First-principles data

r²SCAN run on Na2B4O7 in I41cd finished: unit cell volume = 1037 Å³, number of formula units Z = 8
GGA-PBEsol run on hexagonal ZnTe in #186 finished: unit cell volume (4 atoms) = 112.0 Å³
GGA-PBEsol run on NaHF in #12 finished: unit cell volume = 148.4 Å³, number of formula units Z = 4
r²SCAN run on hexagonal Rb2GeF6 in #186 finished: unit cell volume = 292.9 Å³, number of formula units Z = 2, volume per atom = 16.27 Å³